Task: estimate the r²SCAN result for rhombohedral Cu₃Zr₂N₂S₃ [R3m].
Answer: volume 15.0 Å³/atom

Q: What does r2SCAN+rVV10 give for C30H30CoN4O10 [P-1]?
A: The site moments (Co) is 2.53 μB.

Q: What does r²SCAN give for Ag2UW2O10 [Pnma]?
A: The r2SCAN gap without the coupling is 1.41 eV.

Q: What does GGA-PBEsol give for NiB [Cmcm] (+4.5% shear strain between [010] and [100])?
A: The density of states within about 0.2 eV of the Fermi level is 0.289 states/eV per atom, the mean Fermi velocity is 4.549 10⁵ m/s, the energy relative to the unstrained cell is 6.912 meV/atom and the shear stress is 6.290 GPa.